First-principles data

Task: estimate the r²SCAN+D3(BJ) result for SrRhZnIn (R3m).
Answer: unit cell volume (hexagonal axes, 12 atoms) 286.0 Å³

Task: estimate the DFT-r2SCAN result for LiScRhSb (F-43m).
Answer: unit cell volume 263.0 Å³ and number of atoms in the cell 16